{"compound": "L1_2 Rh3Ta at Ta richness 0.45", "method": "DFT (PBE)", "avg. surface energy [J m-2]": 2.49, "workfunction spread [meV]": 245, "mean surface stress ⟨f⟩ [N/m]": 1.51}